Simulation summary

orthorhombic Cu6Au5Ge (space group Immm)
functional: DFT-r2SCAN
unscreened Drude plasma energy: 6.38 eV
unscreened plasma energy (minimum over polarisation directions): 5.62 eV
plasmonic quality factor −ε1/ε2 at 633 nm: 1.4
fraction of incident sunlight absorbed by an opaque specimen: 23 %
luminous transmittance of a 10 nm thick film: 35 %
width of the photon-energy range with hyperbolic dispersion: 0.00 eV

monoclinic BaZn2(PO4)2 (space group P21/c), Ba-on-Zn antisite defect (Ba_Zn), 4e Wyckoff site, (x, y, z) = (0.43, 0.07, 0.71)
functional: r²SCAN with HSE06 band edges
unpaired-electron count n_unp at a net charge of +1: 1
unpaired-electron count n_unp at a net charge of 0: 0.00